DFT (PBEsol) gives KMnO2 in C2/m, monoclinic a volume of the conventional unit cell (8 atoms) of 104.2 Å³ and a volume per atom of 13.03 Å³.
DFT (r2SCAN) predicts that LiGe2N3 in Cc, monoclinic has a unit cell volume (Z = 4) of 261.6 Å³ and a volume per atom of 10.90 Å³.
MACE-MPA-0+D3(BJ) (machine-learned potential) gives Ba4O3 in P-43m, cubic a volume of the conventional unit cell of 221.7 Å³ and a number of atoms in the cell of 7.
DFT (r2SCAN) predicts that Hf5Zr2N2 in C2/m, monoclinic has a unit cell volume of 327.1 Å³ and a number of atoms in the cell of 18.